r²SCAN gives orthorhombic ScPd6Ge (scandium palladium germanide) in No. 38 an energy above hull of 86 meV/atom, a cohesive energy of 4.64 eV/atom, a states at Fermi level of 0.40 per eV per atom, an unenhanced Sommerfeld coefficient of 7.44 mJ/(mol K²) and a density of 10.26 g/cm³.
r²SCAN predicts that amorphous Fe65Sc11P18C6 alloy (remark: a learned potential made the glass) has a vibrational entropy at 300 K of 3.33 k_B per atom and a zero-point energy of 42.6 meV/atom.